{"compound": "As4Te3", "space_group": "R-3m", "system": "at 1.5 GPa", "method": "rVV10", "D(E) averaged from about 0.2 eV below to about 0.2 eV above E_F [states/eV per atom]": 0.079}
{"compound": "Sr2PtGe2", "space_group": "C2/m", "method": "DFT-r2SCAN", "total DOS at the Fermi energy calculated with SOC [per eV per atom]": 0.44}
{"compound": "Ti5CrSi2", "space_group": "P-4m2", "method": "DFT-r2SCAN", "cell volume per atom [Å3/atom]": 14.7}
{"compound": "hexagonal VB2", "method": "SCAN", "formation enthalpy [eV per atom]": -0.74, "measured": "formation enthalpy = -203.9 kJ/mol (hexagonal)"}
{"compound": "Mg2Pb", "space_group": "Fm-3m", "method": "DFT-r2SCAN", "bulk elastic modulus [GPa]": 42, "measured": "bulk modulus = 38.6 GPa (Voigt average from measured stiffnesses)"}
{"compound": "Hf2AsSe2", "space_group": "R-3m", "method": "r2SCAN+rVV10", "unscreened free-electron (Drude) plasma energy [eV]": 3.72, "unscreened plasma energy (minimum over polarisation directions) [eV]": 1.24, "energy of the lowest plasmon mode [eV]": 19.43, "threshold photon energy ħω_ib for interband absorption [eV]": 0.81, "plasmonic FOM (−Re ε/Im ε) at 633 nm": 0.06, "total solar absorptance of an opaque surface [%]": 59}
{"compound": "RuIr2Co2", "system": "(0001) film, about 10 Å thick (on the ordered crystal's own axes)", "method": "DFT (LDA)", "E_vac − E_F [eV]": 5.58}
{"compound": "SrPdRhO6", "space_group": "P312", "method": "DFT-r2SCAN", "dE_g/dP [meV/GPa]": 0.9, "theoretical slope of E_g versus the natural logarithm of volume [eV]": -0.09, "theoretical hydrostatic deformation potential of the lowest direct gap (dE/d ln V) [eV]": -0.09, "volume dependence of the magnetic moment, ∂ln m/∂ln V": 0.18, "inverse volume compressibility [GPa]": 94.2}
{"compound": "Al4SiGe3O14", "space_group": "R-3m", "method": "DFT-PBEsol", "lowest zone-centre optic mode frequency (negative when imaginary) [cm⁻¹]": -231.4, "one-third of the trace of the high-frequency dielectric tensor": 3.982, "mean long-wavelength refractive index": 1.996, "double refraction (n_e − n_o)": 0.027}
{"compound": "Ca2ZnSi2O7", "space_group": "P-42_1m", "method": "DFT-r2SCAN", "percentage change in lattice constant a for a volume change of 1%": 0.31, "% change in c per 1% change in cell volume": 0.39}
{"compound": "Hf3InCN", "space_group": "P-3m1", "method": "DFT-r2SCAN", "CIE L*": 78, "CIELAB a*": -1, "b* value": 4, "chroma C*": 5}
{"compound": "Sc2Pd5Ag", "space_group": "Pbam", "method": "DFT-r2SCAN", "D(E_F) [per eV per atom]": 0.21}
{"compound": "ZrMnGe", "space_group": "Pnma", "method": "DFT-r2SCAN", "formation enthalpy [eV per atom]": -0.71}
{"compound": "MgZnAsI", "space_group": "R-3m", "method": "PET-OMat-S+D3(BJ) (machine-learned potential)", "lowest zone-centre optic mode frequency (negative when imaginary) [cm⁻¹]": 29.05}
{"compound": "InCdTiCl6", "space_group": "P312", "method": "vdW-DF-C09", "theoretical band-gap energy [eV]": 0.00}
{"compound": "FeNi2Te4", "space_group": "C2/m", "system": "at 7.5 GPa", "method": "DFT-PBEsol", "lowest zone-centre optic mode frequency (negative when imaginary) [cm⁻¹]": 57.48}
{"compound": "Rb2K3S3", "space_group": "I4/m", "method": "r2SCAN+rVV10 shifted to the HSE06 gap", "n(0)": 1.85, "electronic contribution to the dielectric constant": 3.41, "refractive index at 589 nm": 1.90, "long-wavelength birefringence": 0.074, "double refraction for 589 nm light": 0.083, "Abbe number": 20}
{"compound": "Nb5Mo", "space_group": "Cmmm", "system": "under uniaxial strain of -3.6% in the [010] direction", "method": "DFT-PBEsol", "lowest zone-centre optic mode frequency (negative when imaginary) [cm⁻¹]": 126.9}
{"compound": "SrAg2GeSeS3", "space_group": "P1", "system": "electrons in the conduction band", "method": "HSE06 with spin–orbit coupling", "Seebeck coefficient at 300 K and a carrier concentration of 1e+18 cm⁻³ [μV K⁻¹]": -320, "Seebeck coefficient at 300 K and a carrier concentration of 1e+19 cm⁻³ [μV K⁻¹]": -141, "Seebeck coefficient at 300 K and a carrier concentration of 1e+20 cm⁻³ [μV K⁻¹]": -57}
{"compound": "RhP3", "space_group": "Im-3", "method": "DFT-r2SCAN", "threshold photon energy ħω_ib for interband absorption [eV]": 1.32, "total solar absorptance of an opaque surface [%]": 59, "daylight transmittance of a 10 nm film [%]": 32, "average imaginary part of the interband relative permittivity (800–2500 nm)": 0.56}
{"compound": "h-DyMnO3", "method": "r2SCAN+U", "density-of-states mass of conduction electrons [mₑ]": 0.99, "conduction band effective density of states N_c at 300 K [cm⁻³]": 2.5e+19, "splitting between the lowest CB and the next like-spin CB [eV]": 0.00, "energy separation to the opposite-spin conduction band minimum [eV]": 0.61, "hole effective mass [mₑ]": 6.4, "hole density-of-states effective mass [mₑ]": 5.7}
{"compound": "Ba6RhPdAg2", "space_group": "P2_1/c", "method": "DFT-r2SCAN", "ρλ figure of merit along the worst transport axis [×10⁻¹⁶ Ω m²]": 53.1}
{"compound": "La5Zn2Sn", "space_group": "I4/mcm", "method": "DFT-r2SCAN", "La 5d electron count per atom (filled states)": 2.4, "occupied La 5d band centre relative to E_F [eV]": -1.24, "La 4f electron count per atom (filled states)": 0.1, "occupied La 4f band centre relative to E_F [eV]": -0.79, "Zn 3d electron count per atom (filled states)": 9.9, "occupied Zn 3d band centre relative to E_F [eV]": -7.10}
{"compound": "Y3Pt7Ge2", "space_group": "Cmmm", "method": "DFT-r2SCAN", "total DOS at the Fermi energy calculated with SOC [per eV per atom]": 0.37}